First-principles data

K2AgSb (Cmcm), Sr on Ag's site, in the growth that favours it most
functional: r2SCAN+rVV10 with HSE06 band edges
remark: further charges may be stable
formation energy at the VBM for charge state +1: 0.64 eV
formation energy at the VBM for charge state -1: 3.97 eV

Y4Pd15Bi (P4/mmm, tetragonal)
functional: DFT-r2SCAN
Fermi-level DOS including spin-orbit effects: 0.24 per eV per atom

Tl3BSe3 (P21/m, monoclinic), non-spin-polarized
functional: r2SCAN+rVV10
volumetric mass density: 7.49 g/cm³
atomization energy per atom: 3.43 eV/atom

CsTmS2 (R-3m), P on S's site
functional: DFT-HSE06
remark: further charges may be stable; 4f levels left out
transition level ε(+3/+1) measured from the VBM: 0.62 eV
transition level ε(+3/+1) measured down from the CBM: 2.39 eV
transition level ε(+1/0) measured from the VBM: 1.10 eV
transition level ε(+1/0) measured down from the CBM: 1.91 eV
transition level ε(0/−1) measured from the VBM: 1.31 eV
transition level ε(0/−1) measured down from the CBM: 1.69 eV

Sn2GePb9 (P3m1, trigonal)
functional: DFT-r2SCAN
density of states N(E) averaged over approximately EF ± 0.4 eV: 0.315 states/eV per atom

fluorite-type nickel disilicide
functional: DFT-r2SCAN
bulk modulus K: 162 GPa

ReBr3 (R-3m)
functional: r2SCAN and r2SCAN+rVV10
ε∞: 4.97
lattice contribution to the static dielectric constant: 0.59
refractive index n: 2.23
refractive index anisotropy (Δn): 0.174
sub-bandgap reflectance: 0.145
electronic polarizability: 16.2 Å³ per formula unit

kesterite Cu2BeSnSe4
functional: DFT-r2SCAN
principal EFG component Vzz at the Se site: 25.3 ×10²¹ V/m²
asymmetry parameter of the electric field gradient at Se: 0.23